DFT results

r2SCAN meta-GGA run on As2PRbZn4 (P4/mmm, #123) finished: average phonon frequency = 133 1/cm, equivalent Debye temperature for the first phonon frequency moment = 255 K, largest frequency gap in the phonon band structure = 0 1/cm, zero-point energy correction = 24.7 meV/atom, c_v at 298 K = 0.362 J/g·K
r²SCAN shifted to the HSE06 gap+SOC run on FrI4Rb3 (Cmmm, #65) finished: n_a(589 nm) = 1.75, RI at 589 nm (along b) = 1.75, refractive index along the c axis at 589 nm = 1.74
DFT (PBEsol) run on AsAuCu2Te4 (I-42m, #121), same cell size and shape as AgCu2AsTe4 finished: wavenumber of the lowest-lying optical phonon at the Brillouin zone centre (negative if imaginary) = 37.35 1/cm
r2SCAN meta-GGA run on Ba2CoCu2O2S2(105) (I4/mmm, #139), top layer half a layer of O, then Cu finished: vertical relaxation of surface oxygen (negative towards the centre of the slab) = -0.40 Å
TM run on Bi2ScTi2Zr (I4mm, #107) finished: average volume per atom = 22 Å3/atom
r2SCAN meta-GGA run on Zn3CrN4 (Pmn21) finished: volumetric mass density = 5.60 g/cm^3, ΔE vs. competing phases = -36 meV/atom, atomization energy per atom = 3.65 eV atom⁻¹
r2SCAN meta-GGA run on Ir3Ta/amorphous Al2O3 (remark: a learned potential made the glass; this method failed a lab check: effective work function on HfO₂) finished: effective work function (EWF) = 4.76 eV
r2SCAN meta-GGA run on Au2CuF6 (C2/c, #15) finished: energy above the hull (EAH) = 76 meV/atom, atomization energy per atom = 3.02 eV atom⁻¹, volumetric mass density = 7.20 g/cm^3, formation energy with SOC = -1.255 eV atom⁻¹
r2SCAN meta-GGA run on beta-Ti3Au (Pm-3n), Cr substituting for Ti, 1 in 24 (remark: doubtful: the cells may be in different spin or electronic states, so their differences needn't come from the stated change) finished: substitution energy = 0.4 eV
r²SCAN+rVV10 run on Cu3S12Sb4Sr4(100) (P1, #1) finished: E_surf = 0.6 J/m²
HSE06+SOC run on PbPo (lead polonide) (Fm-3m, #225) finished: intrinsic thermopower at 300 K with a scattering rate proportional to the density of states = 26 μV/K, intrinsic thermopower at 600 K with a scattering rate proportional to the density of states = 2 μV/K, intrinsic thermopower at 900 K with a scattering rate proportional to the density of states = -10 μV/K
HSE06 hybrid DFT run on C12H20N2O6 (P-1, #2) finished: computed bandgap energy = 6.2 eV
HSE06 hybrid DFT run on AlIn2O6V (R3, #146) finished: largest absolute integrated magnetization in any V atomic sphere = 1.55 μ_B
r²SCAN+rVV10 with HSE06 band edges run on Fm-3m MgO(100) on F-43m ErNiSb(100) (remark: 4f levels left out) finished: valence band offset ΔE_v (positive if lower in ErNiSb) = -3.79 eV, conduction band offset ΔE_c (positive if lower in ErNiSb) = 2.51 eV
OFR2 run on CrPd2Ag (P4/mmm), at 8 GPa finished: magnetic moment per atom = 0.9 μ_B/atom
r2SCAN meta-GGA run on As3CuPt4Sr2 (P-4m2, #115) finished: unscreened Drude ħω_p = 4.17 eV, lowest unscreened intraband plasma energy over electric-field directions = 3.31 eV, lowest plasmon energy ħω_pl = 13.71 eV, solar absorptance of an opaque sample = 49 %, T_lum (film thickness 10 nm) = 34 %, spectral width of the indefinite-permittivity range = 0.00 eV
mBEEF run on InZr5 (P-62m, #189) finished: D(E) averaged from about 0.2 eV below to about 0.2 eV above E_F = 0.795 states/eV per atom
r²SCAN+SOC run on Pd2As2O7 (C2/c) finished: SOC-induced valence-band spin splitting = 0.00 meV, coefficient α of the SOC-induced valence-band spin splitting = 0.00 eV Å, conduction band spin-splitting energy = 0.00 meV, conduction band spin splitting parameter α_c = 0.00 eV Å
r2SCAN meta-GGA run on Cu2Mg3 (P4/mbm, #127) finished: E_form = 0.0 eV atom⁻¹
r²SCAN+rVV10 run on monolayer SnO contacted by TaSe2 finished: energy per unit area to separate the interface into unrelaxed slabs = 0.247 J/m², vertical distance between the monolayer and the surface = 3.535 Å, work function Φ of the contact = 5.613 eV, vacuum level shift on adding the 2D layer = -0.415 eV
r²SCAN+rVV10 run on Ca5Sn2As6 (Pbam) finished: bulk modulus = 50 GPa
r2SCAN meta-GGA run on Ca2CrSbO6 (C2/m) finished: average volume per atom = 12 Å3/atom
RPA@r²SCAN run on Sb2S2Se (R3m) (remark: doubtful: it includes the strain energy of another functional's geometry) finished: E_form = -0.3 eV atom⁻¹
r2SCAN meta-GGA run on tetragonal Nb3Si, T = 300 K finished: third- to second-order force ratio F_3/F_2 in percent at classical thermal displacements = 12, 4ph percentage of the scattering rate of heat-carrying modes = 2, coherence contribution to lattice thermal conductivity in percent = 2
r2SCAN meta-GGA run on Ag6AuBi (P4/mmm, #123) finished: 400–700 nm absorption cross section per volume of a sphere in water in the small-particle limit = 22 μm²/μm³, 700–1350 nm absorption cross section per volume of a sphere in water in the small-particle limit = 2.7 μm²/μm³
r2SCAN meta-GGA run on C2InO6Rb (R-3, #148) finished: wavenumber of the lowest-lying optical phonon at the Brillouin zone centre (negative if imaginary) = 74.31 1/cm, relative permittivity ε_r (electronic contribution, averaged over directions) = 2.588, directionally averaged long-wavelength refractive index = 1.609, optical birefringence (extraordinary minus ordinary) = -0.203
r2SCAN meta-GGA run on Zr3Ni2Si4 (C2/m) finished: stiffness matrix element C46 = -5.9 GPa
HSE06 hybrid DFT run on Ca2GeNi (R3m, #160) finished: computed bandgap energy = 0.0 eV
MACE-MPA-0 (machine-learned potential) run on AlNi2Sr2 (Immm, #71) finished: E_form = -0.2 eV atom⁻¹
r²SCAN+rVV10 run on AsInY2 (R-3m, #166) finished: real part of the dielectric function at 633 nm = 6.4, imaginary permittivity ε″ at 633 nm = 13
r²SCAN+rVV10 run on amorphous Ta2O5-TeO2 (47.3 mol% TeO2, balance Ta2O5) (remark: a learned potential made the glass) finished: gravimetric density = 6.794 g/cm^3, elastic modulus (E) = 72.130 GPa, avg. CN of cations = 5.149, mean bond length = 1.954 Å, energy of formation = -2.490 eV atom⁻¹
r2SCAN meta-GGA run on perovskite strontium stannate(100) (Pnma, #62), top layer O, then SrSnO finished: energy of occupied surface states above the valence band maximum = 0.47 eV, empty surface state depth below E_C = 0.16 eV, direction-averaged surface stress (tensile positive) = 0.6 N/m